Calculated properties

Q: What does r²SCAN give for Cu2Te2S (C2/m) ((001) biaxial strain, ε∥ = +3%, ε⊥ = 0)?
A: The density of states within about 0.2 eV of the Fermi level is 0.442 states/eV per atom, the energy relative to the unstrained cell is 15.65 meV/atom and the mean in-plane stress, positive in tension is 3.396 GPa.

Task: estimate the r²SCAN+rVV10 result for Cd5Te4S (R3m).
Answer: energy of the cheapest swap of two unlike atoms 3.38 eV

Q: What does r²SCAN + spin-orbit coupling give for SiTe (silicon monotelluride) (Cmc21) (remark: The undoped crystal's own electrons and holes change the coefficient by 10 μV/K or more up to 10¹⁸ per cm³ at 600 K and up to 10¹⁹ at 900 K, and the second set's often at heavier doping and lower temperature too. Those values, of which some even have their sign reversed, hang on the gap, and on giving electrons and holes the same relaxation time. r2SCAN usually makes a gap too narrow. HSE06 gives these bands a gap of 0.91 eV)?
A: The undoped Seebeck coefficient with scattering by density of states (300 K) is -840 μV/K, the undoped Seebeck coefficient with scattering by density of states (600 K) is -502 μV/K and the undoped Seebeck coefficient with scattering by density of states (900 K) is -352 μV/K.

Q: What does r²SCAN give for Pt2WO5 (Pm)?
A: The volume is 14 Å³ per atom.

Task: estimate the r²SCAN+U result for NaBa2Fe3O7 (P-421m).
Answer: density 4.80 g/cm³ and energy above competing phases 40 meV/atom

Task: estimate the r²SCAN result for K3ErSc2S6 (C2/m).
Answer: electrons per atom (filled shells, K 3p) 6.0, band centre from the valence band top (filled shells, K 3p) -13.11 eV, electrons per atom (filled shells, Er 5d) 1.8, electrons per atom (filled shells, Sc 3d) 1.5, electrons per atom (filled shells, S 3p) 5.0 and band centre from the valence band top (filled shells, S 3p) -1.71 eV

Task: estimate the r²SCAN+rVV10 result for non-crystalline Ge0.1429Sb0.2857Te0.5714 (remark: a learned potential made the glass; this method failed its lab check; its conductivities tend to be low).
Answer: Allen-Feldman thermal conductivity (600 K) 0.168 W/(m K)

Q: What does r²SCAN with HSE06 band edges give for the point defect F(O) in Bi3Ga5O12 (Ia-3d) (growth conditions most conducive to defect formation) (remark: further charges may be stable)?
A: The formation energy with Fermi level in mid gap is 0.86 eV.

Q: What does r²SCAN give for the (110) surface of Co4SnS8 (F-43m) (ending in half a plane of S over Co, half a plane of S and Co2SnS4)?
A: The outer atoms move out from slab middle (S) is -0.04 Å.

Task: estimate the r²SCAN result for NpAsS (P21/m).
Answer: mean Bader charge (Np) 1.76 e, mean Bader charge (As) -0.52 e and mean Bader charge (S) -1.25 e

Q: What does r²SCAN+rVV10 give for MgZnF4 (C2/m)?
A: The electron mass within layers is 0.51 m_e, the electron density of states mass is 0.54 m_e, the effective density of conduction states at 300 K is 1e+19 per cm³, the hole mass is 3.8 m_e, the hole mass within layers is 2.8 m_e and the hole density of states mass is 8.1 m_e.

Q: What does r²SCAN give for FeRh2Se4 (C2/m) (temp. 300 K)?
A: The frequency below which heat is carried in 100 nm grains (50%) is 68 cm-1 and the frequency below which heat is carried in 100 nm grains (90%) is 138 cm-1.